{"formula": "tetragonal YGa2Al2", "sg": "I4/mmm, no. 139", "xc": "r²SCAN", "imaginary part of the interband dielectric function at 3 eV": 18, "imaginary part of the interband dielectric function at 5 eV": 7.4}
{"formula": "tetragonal ZrRuAu2", "sg": "P4/mmm, no. 123", "xc": "r²SCAN", "imaginary part of the interband dielectric function at 0.5 eV": 16, "imaginary part of the interband dielectric function at 0.75 eV": 26, "imaginary part of the interband dielectric function at 1 eV": 26, "imaginary part of the interband dielectric function at 1.25 eV": 28, "imaginary part of the interband dielectric function at 1.5 eV": 34, "imaginary part of the interband dielectric function at 2 eV": 50}
{"formula": "SrGaAl", "sg": "P-6m2", "xc": "r²SCAN", "imaginary part of the interband dielectric function at 3 eV": 16, "imaginary part of the interband dielectric function at 5 eV": 5.9}
{"formula": "skutterudite PrRu4Sb12", "xc": "r²SCAN", "imaginary part of the interband dielectric function at 0.5 eV": 11, "imaginary part of the interband dielectric function at 0.75 eV": 3.5, "imaginary part of the interband dielectric function at 1 eV": 7.2, "imaginary part of the interband dielectric function at 1.25 eV": 24, "imaginary part of the interband dielectric function at 1.5 eV": 17, "imaginary part of the interband dielectric function at 2 eV": 19}